First-principles data

| Compound | Symmetry | Method | Film extinction coefficient at 365 nm | 365 nm refractive index (RI) of the film |
|---|---|---|---|---|
| Pd3Sn2As | Cmc21 | r2SCAN, with independent particles | 2.77 | 2.00 |
| cubic Ba₆Ni₂₅S₂₇ | #221 | r2SCAN, with independent particles | 0.83 | 1.90 |
| orthorhombic Er₃Ag₂Ga₉ | #71 | r2SCAN, with independent particles | 3.60 | 2.39 |
| Bi4Se5S | P21/m | r2SCAN+rVV10 with the gap of HSE06, with independent particles | 3.18 | 4.10 |
| cubic Ag₃Bi₄O₁₂ | #204 | r2SCAN+rVV10, with independent particles | 0.92 | 1.73 |
| PrAuIn | P-62m | r2SCAN, with independent particles | 2.90 | 2.11 |
| monoclinic RbFeTi₃O₈ | #8 | r2SCAN+U with the gap of HSE06, with independent particles | 0.00 | 2.50 |
| fcc gold | - | r2SCAN, with independent particles | 2.23 | 1.88 |
| Ta2B | P42/mnm | r2SCAN, with independent particles | 2.40 | 3.00 |
| L21 HoCu₂In | - | r2SCAN+rVV10, with independent particles | 2.37 | 2.47 |
| La2CuFeO6 | R-3 | r2SCAN+U with the gap of HSE06, with independent particles | 0.58 | 1.90 |